Calculated properties

Sr₂TiVO₆ (space group P4/mmm)
functional: DFT-PBE
unit cell volume (10 atoms): 119.3 Å³

Cu4(SO4)Te (space group P-1)
functional: r²SCAN+rVV10
cell volume V: 257.8 Å³
number of formula units Z: 2

In₂Ga₃P₃TeSe₂ (space group Pmm2)
functional: DFT-PBEsol
unit-cell volume (Z = 1): 272.1 Å³
volume per atom: 24.74 Å³

LiAsO₃ (space group C2/c)
functional: DFT-r2SCAN
unit cell volume: 464.0 Å³
number of formula units Z: 8

LaPdCuGa (space group R3m)
functional: DFT-r2SCAN
volume of the conventional unit cell (hexagonal axes): 243.2 Å³
number of atoms in the cell: 12

LuHS (space group P6̄m2)
functional: DFT-r2SCAN
unit cell volume: 41.97 Å³
number of atoms in the cell: 3

FeCoNi₄ (space group Pm)
functional: MACE-MPA-0 (machine-learned potential)
cell volume (6 atoms): 66.63 Å³

SrMn₂F₆ (space group P3̄1m)
functional: r²SCAN+U
unit cell volume (9 atoms): 137.5 Å³
volume per atom: 15.28 Å³

Ga₂PSb (space group R3m)
functional: PET-MAD-S 1.6 (machine-learned potential)
unit cell volume (hexagonal axes, 12 atoms): 293.2 Å³

Fe₃Al₄Ge (space group P4/nmm)
functional: DFT-r2SCAN
conventional cell volume: 200.6 Å³
number of atoms in the cell: 16

MgCdGe₂P₄ (space group I4̄)
functional: DFT-r2SCAN
unit-cell volume (16 atoms): 355.8 Å³
volume per atom: 22.24 Å³

Th4In3 (space group I-43d)
functional: DFT-r2SCAN
unit cell volume: 877.2 Å³
number of formula units Z: 4

NaLiIn₂Te₄ (space group I4̄)
functional: r²SCAN+D3(BJ)
cell volume: 563.7 Å³
number of atoms in the cell: 16

ZrSnSSe₃ (space group P3m1)
functional: r²SCAN+D3(BJ)-ATM
volume of the unit cell (Z = 1): 152.8 Å³
volume per atom: 25.47 Å³

ZnMnS₂ (space group I4̄2d)
functional: DFT-HSE06
conventional cell volume: 337.0 Å³
number of atoms in the cell: 16

Mg₃ZnTe₄ (space group P4̄3m)
functional: PBE+D3
cell volume (8 atoms): 260.7 Å³

Cs₂CrI₄ (space group P2₁/m)
functional: r²SCAN+rVV10
cell volume: 645.7 Å³
number of atoms in the cell: 14

half-Heusler TiIrAs (space group F4̄3m)
functional: MACE-MPA-0 (machine-learned potential)
unit-cell volume: 212.2 Å³
number of atoms in the cell: 12

CuAuI₂ (space group P3₁21)
functional: DFT-r2SCAN
unit cell volume: 375.5 Å³
number of atoms in the cell: 12

NaIrSe₂ (space group R3̄m)
functional: r²SCAN+rVV10
conventional cell volume (hexagonal axes): 241.7 Å³
number of formula units Z: 3

RuPb₈ (space group P6̄2m)
functional: DFT-HSE06
unit-cell volume: 254.3 Å³
number of formula units Z: 1
volume per atom: 28.26 Å³

Mg₃HgN₂O (space group P4/mmm)
functional: PBE0
unit cell volume (Z = 1): 82.78 Å³

AgCuZnSiS₄ (space group I4̄)
functional: DFT-PBEsol
unit-cell volume (16 atoms): 301.1 Å³
volume per atom: 18.82 Å³

Zr₂Ga (space group I4/mcm)
functional: DFT-r2SCAN
cell volume (Z = 4): 244.3 Å³

LiSn2Te3 (space group P4/mmm)
functional: r²SCAN+rVV10
volume of the unit cell (Z = 2): 348.4 Å³
volume per atom: 29.03 Å³

HfZrS₃ (space group C2/m)
functional: DFT-PBEsol
cell volume V: 386.7 Å³
number of atoms in the cell: 20

Cd₃HgTe₄ (space group R3m)
functional: DFT (LDA)
conventional cell volume (hexagonal axes, 24 atoms): 807.4 Å³
volume per atom: 33.64 Å³

GeSi₇C₂ (space group Imm2)
functional: DFT-r2SCAN
unit cell volume: 315.4 Å³
number of atoms in the cell: 20

GdHgAsO (space group P4/nmm)
functional: DFT-r2SCAN
cell volume (8 atoms): 156.2 Å³

Ag₂SbOF₅ (space group Imm2)
functional: DFT-PBEsol
volume of the conventional unit cell (Z = 2): 340.3 Å³

TlMnPuBr₆ (space group P3̄1c)
functional: r²SCAN+U+rVV10
unit cell volume (Z = 2): 621.9 Å³
volume per atom: 34.55 Å³

Sr₈Ni₇H₂₄ (space group I4/mmm)
functional: DFT-r2SCAN
volume of the conventional unit cell (78 atoms): 797.2 Å³